Simulation summary

Task: estimate the r²SCAN result for Co7Pt6 (space group R-3m).
Answer: g(EF) 0.74 per eV per atom

Q: What does r²SCAN give for VNiAl (space group Cmcm)?
A: The g(EF) is 0.85 per eV per atom.

Q: What does r²SCAN give for Sc2Zn2Al (space group P4/mbm)?
A: The g(EF) is 0.62 per eV per atom.

Q: What does r²SCAN give for Cs2PtHg (space group P-3m1)?
A: The g(EF) is 0.35 per eV per atom.

Task: estimate the r²SCAN result for TiPdCu (space group I4mm).
Answer: g(EF) 0.52 per eV per atom

Q: What does r2SCAN+rVV10 give for La5PS4 (space group I4/mmm)?
A: The g(EF) is 0.46 per eV per atom.

Q: What does r²SCAN give for Nb5Ga2As (space group I4/mcm)?
A: The g(EF) is 0.25 per eV per atom.

Q: What does r²SCAN give for Y3Ru3Zn (space group Cmcm)?
A: The g(EF) is 0.61 per eV per atom.

Q: What does r²SCAN give for PdPtCu14 (space group Amm2)?
A: The g(EF) is 0.31 per eV per atom.

Task: estimate the r2SCAN+rVV10 result for La4SiAsTe2 (space group P2/m).
Answer: g(EF) 0.31 per eV per atom

Task: estimate the r²SCAN result for Hf2CoGa (space group P21/m).
Answer: g(EF) 0.50 per eV per atom

Task: estimate the r²SCAN result for YSc5Rh6 (space group Cmmm).
Answer: g(EF) 0.30 per eV per atom

Task: estimate the r²SCAN result for Mg7Au2Ga (space group P3m1).
Answer: g(EF) 0.35 per eV per atom

Q: What does r²SCAN give for HoCo6Ge6 (space group P6/mmm)?
A: The g(EF) is 0.23 per eV per atom.

Q: What does r²SCAN give for La2Ir4InAs3 (space group P-4m2)?
A: The g(EF) is 0.49 per eV per atom.

Q: What does r²SCAN give for ZnGa7Al4 (space group P-1)?
A: The g(EF) is 0.36 per eV per atom.

Task: estimate the r²SCAN result for Fe3Co2 (space group I4/mmm).
Answer: g(EF) 0.34 per eV per atom

Task: estimate the r²SCAN result for YNiGa6 (space group P4/mmm).
Answer: g(EF) 0.23 per eV per atom

Task: estimate the r²SCAN result for VCrIrAl (space group F-43m).
Answer: g(EF) 0.51 per eV per atom

Task: estimate the r²SCAN result for PuPd (space group Pnma).
Answer: g(EF) 1.19 per eV per atom

Q: What does r²SCAN give for MgTi2Pd9 (space group P4/mmm)?
A: The g(EF) is 0.57 per eV per atom.

Task: estimate the r2SCAN+rVV10 result for Sr2La4Sb3O2 (space group I4/mmm).
Answer: g(EF) 0.25 per eV per atom

Task: estimate the r²SCAN result for Nb5GaSb2 (space group I4/mcm).
Answer: g(EF) 0.45 per eV per atom

Q: What does r²SCAN give for MgZrPtGa (space group F-43m)?
A: The g(EF) is 0.37 per eV per atom.

Task: estimate the r2SCAN+rVV10 result for La3As2S (space group Immm).
Answer: g(EF) 0.30 per eV per atom

Task: estimate the r²SCAN result for Ti3IrN (space group Pm-3m).
Answer: g(EF) 0.59 per eV per atom

Task: estimate the r2SCAN+rVV10 result for La5P4Te (space group Immm).
Answer: g(EF) 0.23 per eV per atom

Task: estimate the r²SCAN result for Cs2Rb4Au2O (space group I4/mmm).
Answer: g(EF) 0.66 per eV per atom